{"formula": "Be3In2O4", "sg": "P-421m", "xc": "r2SCAN meta-GGA", "mass density [g cm⁻³]": 5.12, "E_compound − E_competing phases [meV/atom]": 57, "E_coh [eV per atom]": 5.33, "DOS at EF [per eV per atom]": 0.05}
{"formula": "BiCuSe", "sg": "Pnma", "xc": "r²SCAN+rVV10", "mass density [g cm⁻³]": 7.53, "E_compound − E_competing phases [meV/atom]": 133, "E_coh [eV per atom]": 3.24, "DOS at EF [per eV per atom]": 0.04}